Computed values

Compound, Space group, Case, Functional, Result
tetragonal BaPd4BiP2, "P4/mmm, #123", -, r2SCAN, volume 21 A^3/atom
cubic SrCaAgGe, "F-43m, #216", -, r2SCAN, Re(ε) at 633 nm -2.7; ε_2 at 633 nm 20
hexagonal ZrAgAl, "P6_3/mmc, #194", "Zn_Al, 1/12 substitution", r2SCAN, a-axis lattice constant 4.557 Å; c 6.179 Å; ⟨d⟩ from the doped site to its 3 NNs 2.634 Å; change in cell volume per atom -0.600 %
monoclinic MgMnBr4, "P2/m, #10", -, r2SCAN+U+rVV10, effective hole mass parallel to b 0.62 m0; effective hole mass 17° away from the [101] direction 10 m0; effective hole mass 20° away from the [10−1] direction 14 m0
rhombohedral Pb2HgI4, "R-3m, #166", -, r2SCAN, non-SOC r2SCAN band gap 2.25 eV
cubic NiMn2Te4, "Fd-3m, #227", -, r2SCAN, quadrupole asymmetry parameter for tellurium 0.00
orthorhombic Sr2ScInTe5, "Cmc2_1, #36", -, HSE06, calculated lowest direct bandgap 1.61 eV; calculated energy gap including spin-orbit interaction 1.28 eV; calculated SOC-corrected minimum direct gap 1.38 eV
orthorhombic LaY2ScP4, "Imma, #74", (001) in-plane biaxial strain of -0.75%, SOGGA11, strain energy 1.534 meV/atom; mean in-plane stress σ_∥ (positive = tensile) -1.241 GPa
NiBr3, R-3, -, HSE06, max abs(m) in Ni atomic spheres 1.40 μ_B
monoclinic C2H8CaO6P2, "C2/c, #15", -, HSE06, calculated E_g 7.4 eV
tetragonal DyBi2O4Cl, "P4/mmm, #123", -, r2SCAN, highest infrared-active longitudinal optical mode frequency 551 1/cm
tetragonal Ga16CON14, "P-4m2, #115", -, r2SCANh, calculated energy gap including spin-orbit interaction 2.22 eV; theoretical density 6.10 g/cm³; E_compound − E_competing phases 47 meV/atom
monoclinic MnGa2F6, "C2/c, #15", "(0 1 0) slab, terminated by 2 F over 2 F and 2 Ga", r2SCAN+U, height of occupied surface states above the valence-band maximum (VBM) 0.36 eV; energy separation of unfilled surface states below the conduction-band bottom 0.15 eV; isotropic part of the surface stress tensor (positive for tension) 0.0 N/m
Pb2CdSnSe4, R3m, -0.8% uniaxial strain along [0001], SCAN+rVV10, strain energy 0.457 meV/atom; uniaxial normal stress (compression negative) -0.412 GPa
tetragonal Ru4Rh, "I4/m, #87", -, LDA, calculated E_g 0.0 eV
tetragonal Zr4GeSb, "P4/mcc, #124", -, r2SCAN, Re(ε) at 633 nm 2.1; ε_2 at 633 nm 20
laurionite-type lead hydroxybromide, -, positive charge carriers (holes), HSE06 with spin–orbit coupling, Seebeck coefficient at 900 K and a carrier concentration of 1e+18 cm⁻³ 763 μV/K; Seebeck coefficient at 900 K and a carrier concentration of 1e+19 cm⁻³ 564 μV/K; Seebeck coefficient at 900 K and a carrier concentration of 1e+20 cm⁻³ 367 μV/K; Seebeck coefficient at 900 K and a carrier concentration of 1e+21 cm⁻³ 176 μV/K
La2RhPt7P, Amm2, -, r2SCAN, Im ε_inter at ħω = 0.5 eV 55; Im ε_inter at ħω = 0.75 eV 41; Im ε_inter at ħω = 1 eV 40; Im ε_inter at ħω = 1.25 eV 40; Im ε_inter at ħω = 1.5 eV 35; Im ε_inter at ħω = 2 eV 25
tetragonal Ga2Se5, "I4/m, #87", temperature: 300, r2SCAN, r2SCAN BTE lattice thermal conductivity along c at 300 K 4.23 W/m·K
monoclinic Na2Hg2IrO6, "C2/m, #12", -, r2SCAN, ⟨q_Bader⟩(Na) 0.88 e; ⟨q_Bader⟩(Hg) 0.93 e; ⟨q_Bader⟩(Ir) 2.22 e; ⟨q_Bader⟩(O) -0.98 e
Sc3SiB5, R32, -, r2SCAN with the coupling to phonons, electronic heat capacity coefficient γ_el (r2SCAN functional) 7.39 mJ/(mol K²)
hexagonal Zr3Pd3Zn2, "P6_3/mcm, #193", -, r2SCAN, volume 18 A^3/atom
monoclinic Cs2Y2NpS6, "C2/m, #12", -, r2SCAN+rVV10, energy above hull (E_hull) 0.0 meV/atom; cohesive energy (E_coh) 5.16 eV atom⁻¹; theoretical density 4.25 g/cm³; heat of formation with spin-orbit effects included -2.100 eV atom⁻¹
orthorhombic Nb2RhAu2, "Immm, #71", -, r2SCAN, principal component of the electric field gradient at the niobium site 1.45 ×10²¹ V/m²; Nb quadrupolar coupling magnitude 11.2 MHz; highest ν_NQR(Nb) 1.86 MHz; principal component of the electric field gradient at the rhodium site -3.17 ×10²¹ V/m²; quadrupole asymmetry parameter for rhodium 0.89